[PET-OMat-S (machine-learned potential)] tetragonal Mn4Co2SnSi (P-4m2): conventional cell volume (8 atoms) = 98.20 Å³
[MS2] Li2In2SiS6 (Cc): conventional cell volume = 974.2 Å³, number of atoms in the cell = 44
[r2SCAN] triclinic Pt5Cu4As (P-1): conventional cell volume = 140.5 Å³, number of atoms in the cell = 10
[r²SCAN+U] BiCo2O6 (P-31m): conventional cell volume (9 atoms) = 91.80 Å³
[r2SCAN] hexagonal YPt2Zn3 (P6/mmm): conventional cell volume = 102.4 Å³, number of atoms in the cell = 6, volume per atom = 17.06 Å³
[PET-OMAD-S (machine-learned potential)] tetragonal SrMg2InAl (I4mm): conventional cell volume (Z = 2) = 261.3 Å³
[LDA] tetragonal CaIrRuGe2 (I-4m2): conventional cell volume (Z = 2) = 174.3 Å³
[PBEsol] monoclinic Cr16CoNi (C2/m): conventional cell volume (36 atoms) = 399.2 Å³, volume per atom = 11.09 Å³
[PBEsol] monoclinic SnGe2Si9 (Cm): conventional cell volume = 515.6 Å³, number of formula units Z = 2
[PBEsol] MgCu5S3Te3 (P3m1): conventional cell volume = 251.3 Å³, number of formula units Z = 1
[HSE06+D3(BJ)] COTe (R3m): conventional cell volume (hexagonal axes, Z = 3) = 238.6 Å³
[PET-MAD-S 1.6 (machine-learned potential)] monoclinic NaTlSeS2 (Cc): conventional cell volume (Z = 4) = 549.5 Å³
[r²SCAN+rVV10] monoclinic RbLiGe (C2/m): conventional cell volume = 423.4 Å³, number of formula units Z = 4
[PBEsol] orthorhombic VHfSi2 (Pmmm): conventional cell volume (Z = 1) = 59.64 Å³
[MACE-MPA-0 (machine-learned potential)] tetragonal IrNi2Si6 (I4/mmm): conventional cell volume (Z = 2) = 254.9 Å³, volume per atom = 14.16 Å³
[PBEsol] tetragonal SrRhZnAl2 (I4mm): conventional cell volume = 195.8 Å³, number of formula units Z = 2, volume per atom = 19.58 Å³
[PBEsol] tetragonal TbNi2Si2 (I4/mmm): conventional cell volume (10 atoms) = 144.6 Å³
[r²SCAN+rVV10] monoclinic Ag2HgSnTe3S (Cm): conventional cell volume = 489.9 Å³, number of atoms in the cell = 16
[PBEsol] rhombohedral IrCu (R-3m): conventional cell volume (hexagonal axes) = 77.82 Å³, number of atoms in the cell = 6
[PET-OMat-S (machine-learned potential)] Sc6Mn3AlGa2C3 (C2/m): conventional cell volume = 458.7 Å³, number of formula units Z = 2
[r2SCAN] monoclinic Ag2CdSnS3Se (Cm): conventional cell volume (Z = 2) = 405.8 Å³
[LDA] cubic spinel Zn2GeO4 (Fd-3m): conventional cell volume = 560.6 Å³, number of atoms in the cell = 56, volume per atom = 10.01 Å³
[r2SCAN] rhombohedral Hg3ZnSTe3 (R3m): conventional cell volume (hexagonal axes) = 746.7 Å³, number of formula units Z = 3
[PBEsol] ilmenite-type ZnGeO3: conventional cell volume (hexagonal axes, 30 atoms) = 297.3 Å³
[HSE06] Ge5Se4Te (I4/mmm): conventional cell volume = 462.8 Å³, number of formula units Z = 2
[r²SCAN+rVV10] RbAg2OsBr8 (P-1): conventional cell volume (12 atoms) = 348.6 Å³
[r2SCAN] Mo4AuGeC2 (P-6m2): conventional cell volume (Z = 1) = 109.0 Å³
[HSE06] monoclinic Sc6AlN7 (C2/m): conventional cell volume = 305.6 Å³, number of formula units Z = 2, volume per atom = 10.91 Å³
[r2SCAN] alpha-Li5AlO4: conventional cell volume (Z = 8) = 729.6 Å³
[PET-OMAD-S (machine-learned potential)] orthorhombic In2Ga2AlSb5 (Imm2): conventional cell volume = 618.9 Å³, number of formula units Z = 2, volume per atom = 30.94 Å³
[r2SCAN] tetragonal YVO4 (P4/nbm): conventional cell volume = 140.2 Å³, number of formula units Z = 2, volume per atom = 11.68 Å³
[PET-MAD-S 1.6 (machine-learned potential)] tetragonal Ba2Ga (I4/mmm): conventional cell volume = 259.6 Å³, number of atoms in the cell = 6